crystal & space group & system & theory & result \\
\hline
Sc$_{5}$TaN$_{6}$ & No. 12 & - & r²SCAN & bulk modulus 235 GPa \\
Eu2H3Cl & P-3m1 & - & r²SCAN & vibrational free energy (50 K) 89 meV/atom; vibrational free energy (100 K) 86 meV/atom; vibrational free energy (200 K) 71 meV/atom; vibrational free energy (298 K) 50 meV/atom; vibrational free energy (600 K) -45 meV/atom; vibrational free energy (1000 K) -221 meV/atom \\
La3Au3Bi4 & I-43d & C on Bi's site & r2SCAN+rVV10 with HSE06 band edges & transition level above valence band (+1/0) 0.17 eV; transition level below conduction band (+1/0) 0.60 eV; transition level above valence band (0/-1) 0.20 eV; transition level below conduction band (0/-1) 0.57 eV \\
ordered Hf$_{1.5}$Zr$_{0.5}$SiTe & No. 156 & - & HSE & calculated band gap 0.00 eV \\
ordered Cd$_{0.5}$Mg$_{0.5}$S$_{0.5}$Se$_{0.5}$ & No. 31 & - & GGA-PBEsol & volume 25.3 Å³/atom \\
Cu$_{2}$HgGeSe$_{2}$S$_{2}$ & No. 5 & carriers: holes, per-atom: 0.1 & r²SCAN & superconducting temperature with 0.1 holes per atom in r2SCAN 0.0 K; superconducting temperature by anisotropic theory with 0.1 holes per atom in r2SCAN 0.0 K; electron-phonon coupling λ with 0.1 holes per atom in r2SCAN 0.29; logarithmic mean energy of the phonons that couple with 0.1 holes per atom in r2SCAN 11.3 meV \\
Cmce Bi2TeO6(010) on P4/nmm SnO(001) & - & - & r2SCAN+rVV10 & work of separation 1.15 J/m²; shortest distance across 2.03 Å; interface dipole 2.28 eV \\
Bi2MnCl8 & C2/m & - & r2SCAN+U+rVV10 & energy of formation -1.26 eV/atom \\
NbIrAgAl & No. 216 & - & HSE & lowest optical phonon at the zone centre (negative if imaginary) 98.60 cm⁻¹ \\
Ba3Ca2Ag3 & Cmcm & - & r²SCAN & nearest neighbours (Ag–Ag) 2.99 Å; nearest neighbours (Ca–Ag) 3.18 Å; nearest neighbours (Ba–Ag) 3.49 Å \\
NdOI & No. 129 & face: (0 0 1) & r2SCAN+rVV10 & mean surface energy of the equilibrium shape 0.32 J/m²; share of the equilibrium shape on its main form of face 74 %; flatness of the equilibrium shape 6.41; elongation of the equilibrium shape 1; sphericity of the equilibrium shape 0.57; formation energy of a 5 nm particle -2.882 eV per atom \\
ordered ZnTe$_{0.25}$Se$_{0.5}$S$_{0.25}$ & No. 82 & - & HSE06+D3 & calculated least direct gap 2.42 eV; calculated band gap with spin-orbit coupling 2.24 eV; density 5.31 g/cm³; energy above competing phases 25 meV/atom \\